DFT-r2SCAN run on HfZrNb4Mo2B8 [P2/m, no. 10] finished: cell volume V = 197.7 Å³, number of formula units Z = 1, volume per atom = 12.36 Å³
SCAN run on NaSnCl3 [Pm, no. 6] finished: cell volume V = 160.2 Å³, number of formula units Z = 1
DFT-r2SCAN run on Mg2CoNi3 [P63/mmc] finished: cell volume V = 155.3 Å³, number of formula units Z = 2
r²SCAN+rVV10 run on Li2TaNbO6 [C2/m] finished: cell volume V (40 atoms) = 469.4 Å³, volume per atom = 11.73 Å³
rSCAN run on SnCSi6 [P-42m, no. 111] finished: cell volume V (Z = 1) = 149.5 Å³
r²SCAN+rVV10 run on tellurobismuthite (Bi2Te3) finished: cell volume V (hexagonal axes, 15 atoms) = 528.0 Å³
rev-vdW-DF2 run on AuInAsCl [P3m1, no. 156] finished: cell volume V = 119.3 Å³, number of formula units Z = 1
r²SCAN+D3(BJ) run on TaTe2H [R3m, no. 160] finished: cell volume V (hexagonal axes) = 245.6 Å³, number of atoms in the cell = 12
DFT-r2SCAN run on ScO2 [Fm-3m, no. 225] finished: cell volume V = 129.2 Å³, number of atoms in the cell = 12, volume per atom = 10.77 Å³
DFT-r2SCAN run on Ru2SiO6 [Pnma] finished: cell volume V = 388.8 Å³, number of formula units Z = 4, volume per atom = 10.80 Å³
r²SCANh run on CdSc2O4 [Fd-3m, no. 227] finished: cell volume V = 724.1 Å³, number of atoms in the cell = 56
DFT-PBEsol run on CaNi3Si2 [P6/mmm, no. 191] finished: cell volume V (6 atoms) = 82.00 Å³